DFT results

O₈PbRe₂ [P3̄m1, #164] / HSE06 with spin-orbit coupling where it matters, at 300 K / HSE06 hole DOS mass: 3.88 m₀